formula	symmetry	system	theory	result
Cu2HgSnTeS3	I-42m	random alloy	r2SCAN+rVV10	volume 23.0 Å³/atom
Zr2Co3Ge (zirconium cobalt germanide)	R-3m, rhombohedral	-	r2SCAN	wavelength at the reflectance minimum 560 nm; dip reflectance 55 %